{"compound": "trigonal HfS2(0001) on orthorhombic Sr2Ge(001)", "method": "r²SCAN+rVV10", "ideal work of separation (W_sep) [J/m2]": 0.987, "shortest nearest-neighbour distance across the interface [Å]": 2.86, "interface dipole [eV]": 2.67}
{"compound": "Cr2O3", "space_group": "R-3c", "system": "at 300 K", "method": "r²SCAN+U", "median mean free path Λ of thermal energy carriers [nm]": 120, "median velocity of the phonons responsible for heat conduction [km s⁻¹]": 4.4, "median phonon lifetime (heat-carrying modes) [ps]": 25}
{"compound": "Dy2OS2", "space_group": "P21/c", "system": "native Dy interstitial", "method": "r²SCAN with HSE06 band edges", "remark": "further charges may be stable", "N_unpaired (excluding 4f, q = +3)": 0.00, "N_unpaired (excluding 4f, q = +2)": 1}
{"compound": "PdCu3Al2", "space_group": "Fddd", "method": "r2SCAN", "orbital-resolved DOS at E_F for Pd 4d (eV⁻¹ per Pd atom)": 0.19, "orbital-resolved DOS at E_F for Cu 3d (eV⁻¹ per Cu atom)": 0.084, "orbital-resolved DOS at E_F for Al 3p (eV⁻¹ per Al atom)": 0.33}
{"compound": "SrNiRuAs2", "space_group": "I-4m2", "method": "r2SCAN", "Ni atomic magnetic moment μ(Ni) [μ_B]": 0.26, "Ru atomic magnetic moment μ(Ru) [μ_B]": 0.19}
{"compound": "Ca6Zn5Si", "space_group": "Cmmm", "method": "r2SCAN", "compression modulus [GPa]": 39}
{"compound": "Pr2SnI2", "space_group": "P-3m1", "method": "r²SCAN+rVV10", "volume [A^3/atom]": 38.7}
{"compound": "V5W5Cr2", "space_group": "C2/m", "method": "r2SCAN", "real part of the dielectric function at 633 nm": 0.81, "imaginary relative permittivity (2nk) at 633 nm": 27}
{"compound": "BaSrCu4", "space_group": "P6/mmm", "method": "PET-OMat-S (machine-learned potential)", "second-order elastic constant C44 [GPa]": 21.91, "ν_H": 0.288, "longitudinal sound velocity v_l (polycrystalline) [km s⁻¹]": 3.428, "transverse sound velocity v_t of the polycrystalline aggregate [km s⁻¹]": 1.872, "elastic Debye temperature θ_D [K]": 217.1}
{"compound": "ZrRuIrSn", "space_group": "I-4m2", "method": "r2SCAN", "ρ × λ (worst axis) [×10⁻¹⁶ Ω m²]": 131}
{"compound": "RhIrPd2", "space_group": "R3m", "method": "r2SCAN", "volume [A^3/atom]": 14.4}
{"compound": "Ba6Te5", "space_group": "C2/m", "method": "HSE06", "computed band gap E_g [eV]": 0.00}